Calculated properties

Formula  Symmetry  Theory  Result
ScTiSO6  P312, #149  MACE-MPA-0 (machine-learned potential)  conventional cell volume (Z = 1) 92.30 Å³; volume per atom 10.26 Å³
Na4Rh2HgSi  R3m, #160  optB88-vdW  unit cell volume (hexagonal axes, 24 atoms) 432.3 Å³
Al2Ga4PAs5  Pmm2  PET-MAD-S 1.6 (machine-learned potential)  unit cell volume 269.0 Å³; number of atoms in the cell 12
SrNiSn2  R-3m, #166  r²SCAN  unit cell volume (hexagonal axes) 301.2 Å³; number of atoms in the cell 12